Calculated properties

compound & space group & functional & result \\
\hline
LaO₆RbZr₂ & P4/mmm, #123 & SevenNet-l3i5 (machine-learned potential) & conventional cell volume (10 atoms) 147.3 Å³ \\
hcp Pd & - & RPBE & conventional cell volume (2 atoms) 31.64 Å³; volume per atom 15.82 Å³ \\
CdSn₂Te₄Zn & C2/m, #12 & DFT-LDA & conventional cell volume (16 atoms) 437.8 Å³ \\
Cd₃La₂Sn & P3m1, #156 & GGA-PBEsol & conventional cell volume (Z = 1) 160.9 Å³ \\
Br₃K₂ & R3̄c, #167 & GGA-PBEsol & conventional cell volume (hexagonal axes) 1053 Å³; number of atoms in the cell 30; volume per atom 35.09 Å³ \\
Ga₂InN₁₂Sc₈Y & C2/m, #12 & r2SCAN meta-GGA & conventional cell volume (Z = 2) 552.5 Å³ \\
AlSn₃V₁₂ & Pmmm, #47 & GGA-PBE & conventional cell volume 239.4 Å³; number of atoms in the cell 16; volume per atom 14.96 Å³ \\
BeAg2GeSe4 & I-4 & r2SCAN+rVV10 & conventional cell volume 362.3 Å³; number of formula units Z 2; volume per atom 22.65 Å³ \\